Calculated properties

## SiO2(amorphous)/HfO2(largely crystalline) with a layer of BO_x
r2SCAN with HSE06's opening results
remark: a learned potential made the glass
calculated slab energy gap (E_c − E_v): 5.090 eV